Calculated properties

Ti7Al2O15 in C2/m, monoclinic
functional: r²SCAN, with independent particles
film's extinction coefficient k at 248 nm: 1.08
film's refractive index n at 248 nm: 2.54

rhombohedral Sb2Se3
functional: r²SCAN+D4 with the gap of HSE06, with independent particles
film's extinction coefficient k at 248 nm: 2.61
film's refractive index n at 248 nm: 0.89

ReHf2H in Immm, orthorhombic
functional: r²SCAN, with independent particles
film's extinction coefficient k at 248 nm: 2.65
film's refractive index n at 248 nm: 1.99

V6AlGe in Pm-3
functional: r²SCAN, with independent particles
film's extinction coefficient k at 248 nm: 2.55
film's refractive index n at 248 nm: 1.85